Simulation summary

Task: estimate the HSE06 result for RbLiLaBr5 (C2/c, No. 15).
Answer: computed band gap 5.4 eV

Q: What does r²SCAN shifted to the HSE06 gap + SOC give for PbSiH2F8 (C2/m)?
A: The onset of direct absorption at 1 per μm is 6.03 eV, the computed onset above band gap is 0.14 eV, the onset of direct absorption at 10 per μm is 6.19 eV, the direct absorption at 589 nm is 0.00 per μm and the efficiency of an ideal solar cell 0.5 μm thick by direct absorption is 0.0 %.

Task: estimate the r²SCAN+U+rVV10 result for Ti3SeCl7 (P3, No. 143).
Answer: Curie Weiss temperature 89 K

Task: estimate the HSE06 result for a vanadium atom occupying a Ti lattice site in delta′-Ti2N (25% V).
Answer: density of states within about 0.4 eV of the Fermi level 0.348 states/eV per atom

Q: What does r²SCAN give for SrScPt2Al (I-4m2, No. 119)?
A: The reflectance (450 nm) is 39 %, the reflectance (550 nm) is 44 %, the reflectance (633 nm) is 46 % and the reflectance (650 nm) is 48 %.

Task: estimate the r²SCAN result for Ta2RuPt (I4/mmm, No. 139).
Answer: states at the Fermi level per eV per atom of its element (Ta 5d) 0.78, states at the Fermi level per eV per atom of its element (Ru 4d) 0.43 and states at the Fermi level per eV per atom of its element (Pt 5d) 0.18

Q: What does HISS give for the (001) surface of Ti2TaGe6 (C222) (20.2 Å film)?
A: The density of states within about 0.2 eV of the Fermi level is 0.373 states/eV per atom.

Task: estimate the r²SCAN result for Mg9InAl2 (P4/mmm, No. 123).
Answer: computed band gap 0.0 eV

Task: estimate the rVV10 result for ScAlSb2S6 (R3m).
Answer: lowest optical phonon at the zone centre (negative if imaginary) 20.10 cm⁻¹

Task: estimate the r²SCAN result for RuPd5 (P-62m, No. 189) (-1.5% uniaxial strain along [11-20]).
Answer: lattice constant a 4.755 Å, lattice constant c 4.530 Å, density 11.99 g/cm³, mean distance to the nearest neighbour 2.688 Å, shortest distance from Pd to its first shell of neighbours 2.666 Å and longest distance from Pd to its first shell of neighbours 2.789 Å

Task: estimate the r²SCAN result for Ba3Pt8Ag (R3m, No. 160).
Answer: field gradient Vzz (Ag) -1.48 ×10²¹ V/m² and field gradient's asymmetry (Ag) 0.00

Task: estimate the HSE06 + SOC result for electron carriers in Sr2CaMgSe4 (P2/m, No. 10).
Answer: Seebeck coefficient at 300 K (doping 1e+18 per cm³) -455 μV/K, Seebeck coefficient at 300 K (doping 1e+19 per cm³) -265 μV/K, Seebeck coefficient at 300 K (doping 1e+20 per cm³) -114 μV/K and Seebeck coefficient at 300 K (doping 1e+21 per cm³) -33 μV/K